DFT results

Q: What does hybrid DFT (HSE06) give for Mg3ZnO4 (Pmma, No. 51)?
A: The conventional cell volume is 150.6 Å³ and the number of formula units Z is 2.

Task: estimate the MS2 result for YHF2 (P4/mmm, No. 123).
Answer: conventional cell volume 80.12 Å³, number of atoms in the cell 4 and volume per atom 20.03 Å³

Task: estimate the DFT (r2SCAN) result for ZrSe (P4/nmm, No. 129).
Answer: conventional cell volume 83.52 Å³ and number of formula units Z 2

Task: estimate the hybrid DFT (HSE06) result for La4C3 (I-43d, No. 220).
Answer: conventional cell volume (Z = 4) 615.7 Å³

Q: What does DFT (r2SCAN) give for Ba7Cu3H17 (P31c, No. 159)?
A: The conventional cell volume (54 atoms) is 894.2 Å³.

Q: What does DFT-PBEsol give for LaN (lanthanum nitride) (I-43m, No. 217)?
A: The conventional cell volume (Z = 8) is 442.6 Å³.

Q: What does BEEF-vdW give for CeB4 (cerium tetraboride) (P4/mbm, No. 127)?
A: The conventional cell volume (20 atoms) is 211.8 Å³.

Q: What does vdW-DF2 give for Y4SnSbSeS (P2/m, No. 10)?
A: The conventional cell volume (8 atoms) is 227.2 Å³ and the volume per atom is 28.41 Å³.

Task: estimate the optB88-vdW result for Pt5Au (P-62m).
Answer: conventional cell volume 97.97 Å³ and number of formula units Z 1

Task: estimate the SevenNet-l3i5 (machine-learned potential) result for Al5BiAs2Se3 (Pmm2, No. 25).
Answer: conventional cell volume (Z = 1) 296.1 Å³ and volume per atom 26.92 Å³

Q: What does rVV10 give for TcCl3 (C2/m)?
A: The conventional cell volume (16 atoms) is 347.8 Å³.

Task: estimate the MACE-MPA-0 (machine-learned potential) result for Sn5GeSe6 (C2/m, No. 12).
Answer: conventional cell volume 643.1 Å³ and number of formula units Z 2

Task: estimate the PET-OMAD-S (machine-learned potential) result for ZrPd2Ga (P6_3/mmc, No. 194).
Answer: conventional cell volume (Z = 2) 133.7 Å³

Task: estimate the DFT (r2SCAN) result for SrPt2CuAl (I-4m2, No. 119).
Answer: conventional cell volume (10 atoms) 191.8 Å³

Task: estimate the hybrid DFT (HSE06) result for RbLiAg2Te2 (P-3m1, No. 164).
Answer: conventional cell volume (6 atoms) 170.0 Å³

Task: estimate the r2SCAN+U result for CrRuO4 (I41md).
Answer: conventional cell volume 245.3 Å³, number of atoms in the cell 24 and volume per atom 10.22 Å³